{"formula": "sulvanite-type copper vanadium telluride", "sg": "P-43m, cubic", "xc": "r2SCAN+rVV10", "Te quadrupolar asymmetry parameter ηQ": 0.00}